Fm-3m HgF2(111) on Fm-3m CaO(100) was studied in r2SCAN+rVV10, where its work of separation equals 1.17 J/m², its shortest interatomic distance across the interface equals 2.26 Å and its dipole-induced potential shift at the interface equals 1.77 eV.
Within r2SCAN+rVV10, a film of rhombohedral Sb2Te3(0001) on trigonal Ge2As2Te5(0001) is found to have a work of separation of 0.351 J/m², a shortest interatomic distance across the interface of 3.88 Å and a dipole-induced potential shift at the interface of -0.0898 eV.
a film of Pb(111) on ZrSiO4(100) was studied in r2SCAN+rVV10 (remark: this method failed a lab check: a work of adhesion's change between two substrates), where its work of separation equals 0.45 J/m², its W_adh (upper limit 2 × metal surface energy) equals 0.45 J/m² and its wetting angle equals 92 °.
a film of pyrite-type PdAs2(110) on tetragonal Ta5Si3(110) was studied in r2SCAN+rVV10, where its work of separation equals 3.18 J/m², its shortest interatomic distance across the interface equals 2.41 Å and its contact potential difference Φ(PdAs2) − Φ(Ta5Si3) equals 0.73 eV.
Within r2SCAN+rVV10, a film of orthorhombic SnS(100) on cubic GaP(110) is found to have a work of separation of 0.42 J/m², a shortest interatomic distance across the interface of 2.31 Å and a dipole-induced potential shift at the interface of -0.82 eV.
Within r2SCAN+rVV10, a film of tetragonal CuAlSe2(110) on tetragonal AlInP2(100) [zincblende (110)] is found to have a work of separation of 1.65 J/m², a shortest interatomic distance across the interface of 2.23 Å and a dipole-induced potential shift at the interface of 0.00661 eV.
Within r2SCAN+rVV10, a film of bcc Li(110) on tetragonal Ta5Ge3(211) is found to have a work of separation of 1.99 J/m², a shortest interatomic distance across the interface of 2.49 Å and a contact potential difference Φ(Li) − Φ(Ta5Ge3) of -1.14 eV.
a film of hexagonal YB2(10-10) on cubic CeO2(111) was studied in r2SCAN+rVV10 (remark: this method failed a lab check: work of separation), where its work of separation equals 2.84 J/m².
a film of cubic Ge(110) on monoclinic SrNb2O6(010) was studied in r2SCAN+rVV10, where its work of separation equals 0.87 J/m², its shortest interatomic distance across the interface equals 1.92 Å and its dipole-induced potential shift at the interface equals 1.13 eV.
a film of hcp Er(10-10) on zircon-type HfSiO4(101) was studied in r2SCAN+rVV10 (remark: this method failed a lab check: work of separation), where its work of separation equals 2.41 J/m².
P63mc CdSe(11-20) on P-31m CaSb2O6(10-12) was studied in r2SCAN+rVV10, where its work of separation equals 0.832 J/m², its shortest interatomic distance across the interface equals 2.24 Å and its dipole-induced potential shift at the interface equals 0.154 eV.
Within r2SCAN+rVV10, Pm-3n Mo3Ga(110) on P2/c MgWO4(010) (remark: this method failed a lab check: work of separation) is found to have a work of separation of 1.48 J/m².
F-43m ZnSe(110) on P-4m2 AlInP2(100) [zincblende (110)] was studied in r2SCAN+rVV10, where its work of separation equals 1.65 J/m², its shortest interatomic distance across the interface equals 2.32 Å and its dipole-induced potential shift at the interface equals -0.147 eV.
a film of anti-ThCr2Si2-type Gd2BiO2(001) on cubic CdTe(110) was studied in r2SCAN+rVV10 (remark: this method failed a lab check: work of separation), where its work of separation equals 1.94 J/m².
Within r2SCAN+rVV10, a film of orthorhombic ScGe2(010) on bcc W(110), fit 2 is found to have a work of separation of 4.63 J/m², a shortest interatomic distance across the interface of 2.64 Å and a contact potential difference Φ(ScGe2) − Φ(W) of 0.0824 eV.
Within r2SCAN+rVV10, CuZn(110) on TaN-ended TaN(10−11) (tungsten carbide structure) is found to have a work of separation of 2.37 J/m², a W_adh (upper limit 2 × metal surface energy) of 2.37 J/m², a wetting angle of 62 ° and a vertical distance across the interface of 2.22 Å.
Within r2SCAN+rVV10, F-43m BP(110) on Pm-3m CsCl(110) is found to have a work of separation of 0.249 J/m², a shortest interatomic distance across the interface of 3.53 Å and a dipole-induced potential shift at the interface of 0.597 eV.
a film of hexagonal AuSn(0001) on cubic Xe(111) was studied in r2SCAN+rVV10 (remark: this method failed a lab check: work of separation), where its work of separation equals 0.26 J/m².
Within r2SCAN+rVV10, P63/mmc Co(0001) on F-43m CdS(110) (remark: this method failed a lab check: work of separation) is found to have a work of separation of 1.55 J/m².
Within r2SCAN+rVV10, a film of rhombohedral TiNb3O6(10-11) on tetragonal CuGaSe2(110) is found to have a work of separation of 0.909 J/m², a shortest interatomic distance across the interface of 1.90 Å and a dipole-induced potential shift at the interface of -0.943 eV.
Within r2SCAN+rVV10, I4/mmm Ba3In2O6(001) on F-43m InP(100) is found to have a work of separation of 0.930 J/m², a shortest interatomic distance across the interface of 2.17 Å and a dipole-induced potential shift at the interface of -1.85 eV.
Within r2SCAN+rVV10, a film of half-Heusler VFeSb(100) on tetragonal Cu2ZnSnSe4(100) is found to have a work of separation of 1.86 J/m², a shortest interatomic distance across the interface of 2.39 Å and a dipole-induced potential shift at the interface of -0.83 eV.
a film of In(101) on ZrSiO4(100) was studied in r2SCAN+rVV10 (remark: this method failed a lab check: a work of adhesion's change between two substrates), where its work of separation equals 0.560 J/m², its W_adh (upper limit 2 × metal surface energy) equals 0.558 J/m² and its wetting angle equals 85.4 °.
Fm-3m Al(111) on Pnma BiCuS2(001), fit 2 was studied in r2SCAN+rVV10 (remark: this method failed a lab check: work of separation), where its work of separation equals 0.881 J/m².
Within r2SCAN+rVV10, a film of W(110) on YPO4(100) (remark: this method failed a lab check: a work of adhesion's change between two substrates) is found to have a work of separation of 0.99 J/m², a W_adh (upper limit 2 × metal surface energy) of 0.99 J/m² and a wetting angle of 138 °.
a film of cubic Dy2O3(110) on cubic GeTe(100) was studied in r2SCAN+rVV10, where its work of separation equals 0.805 J/m², its shortest interatomic distance across the interface equals 1.88 Å and its dipole-induced potential shift at the interface equals -1.78 eV.
a film of hexagonal Ti2GaC(0001) on orthorhombic AlGaN2(010) [wurtzite (10-10)] was studied in r2SCAN+rVV10 (remark: this method failed a lab check: work of separation), where its work of separation equals 4.10 J/m².
a film of δ-NbN(100) on hexagonal CdSe(10-10) was studied in r2SCAN+rVV10 (remark: this method failed a lab check: work of separation), where its work of separation equals 0.711 J/m².
a film of rhombohedral TlSbTe2(01-12) on orthorhombic MoO3(100) was studied in r2SCAN+rVV10, where its work of separation equals 0.33 J/m², its shortest interatomic distance across the interface equals 2.88 Å and its dipole-induced potential shift at the interface equals -1.76 eV.
a film of orthorhombic TiSi(210) on cubic ZrN(100) was studied in r2SCAN+rVV10, where its work of separation equals 1.77 J/m², its shortest interatomic distance across the interface equals 2.04 Å and its contact potential difference Φ(TiSi) − Φ(ZrN) equals 2.30 eV.
a film of CsCl-type PrCd(100) on C15 NdPt2(100), fit 3 was studied in r2SCAN+rVV10, where its work of separation equals 3.03 J/m², its shortest interatomic distance across the interface equals 2.80 Å and its contact potential difference Φ(PrCd) − Φ(NdPt2) equals -0.884 eV.
a film of cubic SrF2(111) on rhombohedral InSe(0001), fit 2 was studied in r2SCAN+rVV10, where its work of separation equals 0.205 J/m², its shortest interatomic distance across the interface equals 3.02 Å and its dipole-induced potential shift at the interface equals 0.0918 eV.